DFT results

When Co4GaMn3 (space group I4/mmm, No. 139) is calculated with r²SCAN, the density is 8.54 g/cm³, the energy above competing phases is 44 meV/atom, the cohesive energy is 4.08 eV/atom and the states at Fermi level is 0.62 per eV per atom. We ran r²SCAN on Sc2MgO (space group R3m) and found that its density is 3.11 g/cm³. When PdS2Ti (space group P-1, No. 2) is calculated with r²SCAN+rVV10, the density is 5.23 g/cm³, the energy above competing phases is 52 meV/atom, the cohesive energy is 5.00 eV/atom and the states at Fermi level is 0.46 per eV per atom. When NiSe (space group R3m, No. 160) is calculated with r²SCAN+rVV10, the density is 7.27 g/cm³, the cohesive energy is 4.15 eV/atom and the states at Fermi level is 0.42 per eV per atom. When NiSe (R3m) is measured, the density is 7.114 g/cm³ (γ, millerite type, powder, X-ray). When NiSe (phase not stated) is measured, the cohesive energy is 728 kJ/mol (heats of formation). When Zr3PdC (space group Cmcm) is calculated with HSE06, the density is 7.40 g/cm³ and the energy above competing phases is -5 meV/atom. When a-As–Te–Se (5 at.% As, 28 at.% Te and 67 at.% Se) is calculated with r²SCAN+rVV10 (remark: a learned potential made the glass), the density is 4.80 g/cm³. We ran r²SCAN on RuTc (space group Pmma, No. 51) and found that its density is 11.96 g/cm³, its energy above competing phases is -15 meV/atom, its cohesive energy is 6.36 eV/atom and its states at Fermi level is 0.85 per eV per atom. When a-Sn0.39Zn0.31Ge0.3Ox is calculated with r²SCAN+rVV10 (remark: a learned potential made the glass), the density is 5.679 g/cm³, the Young's modulus is 98.089 GPa, the mean coordination of the cations is 5.009, the mean bond length is 1.977 Å and the formation energy is -1.698 eV/atom. When a-Si0.47B0.29Al0.16Ge0.08Ox is calculated with r²SCAN+rVV10 (remark: a learned potential made the glass), the density is 2.31 g/cm³. We ran r²SCAN+rVV10 on CoMg2Se3 (space group Imm2, No. 44) and found that its density is 4.65 g/cm³, its energy above competing phases is 22 meV/atom and its cohesive energy is 3.85 eV/atom. We ran r²SCAN+rVV10 on ordered Ge0.5Si0.5S2 (space group P-4m2, No. 115) and found that its density is 2.94 g/cm³, its energy above competing phases is 47 meV/atom and its cohesive energy is 4.06 eV/atom. When Ge8IrPt7Ti8 (space group Pm, No. 6) is calculated with r²SCAN, the density is 11.24 g/cm³, the energy above competing phases is 117 meV/atom, the cohesive energy is 5.64 eV/atom and the states at Fermi level is 0.41 per eV per atom. We ran r²SCAN+U on DyO12V8 (space group I4_1/amd, No. 141) and found that its density is 5.35 g/cm³ and its energy above competing phases is 37 meV/atom. When CsAlSbH (space group R3m) is calculated with r²SCAN, the density is 3.964 g/cm³, the mean distance to the nearest neighbour is 2.245 Å, the lattice constant a is 4.440 Å, the lattice constant c is 20.80 Å and the mean distance from the Cs site to its 3 nearest neighbours is 2.962 Å. When Co2Si (space group Pnma) is calculated with r²SCAN, the density is 7.74 g/cm³, the energy above competing phases is 4 meV/atom, the cohesive energy is 5.02 eV/atom and the states at Fermi level is 0.47 per eV per atom. When it is measured, the density is 7.28 g/cm³ (C37). We ran r²SCAN on CeCu2Mg (space group P6_3/mmc, No. 194) and found that its density is 6.13 g/cm³, its energy above competing phases is 22 meV/atom, its cohesive energy is 3.48 eV/atom and its states at Fermi level is 1.03 per eV per atom.